Compound  Symmetry  Functional  Result
KTlSe3  Cmc21  PBEsol  unit cell volume 562.9 Å³; number of formula units Z 4
CoZrSc2  P4/mmm  r2SCAN  cell volume 78.96 Å³; number of formula units Z 1
AuNbB  Cmcm  r2SCAN  volume of the unit cell (Z = 4) 161.4 Å³
Sn3Ca2  Immm  HISS  unit cell volume 296.7 Å³; number of atoms in the cell 10
KAs4O6I  P6/mmm  LDA  unit cell volume (Z = 1) 208.6 Å³
NbTaCu2S6  Pmc21  PET-OMAD-S (machine-learned potential)  cell volume V 379.6 Å³; number of atoms in the cell 20
TlI5  P-1  r2SCAN+rVV10  unit cell volume 529.1 Å³; number of formula units Z 2
zinc-blende AlAs  F-43m  PBEsol  conventional cell volume 183.4 Å³; number of atoms in the cell 8